First-principles data

Calculations on geversite (PtSb2) with r²SCAN yield a density of states within about 0.4 eV of the Fermi level of 0.138 states/eV per atom.
Calculations on a sheet of α-PbO (P4/nmm) (1 layer) with rev-vdW-DF2 yield a cleavage energy of 0.28 J/m2.
With r2SCAN+rVV10, we obtain for BiSbCl4 (P21) a calculated band gap of 1.64 eV.
Calculations on YNbO4 (P2/c) with MACE-MPA-0 (machine-learned potential) yield a bulk modulus of 143 GPa.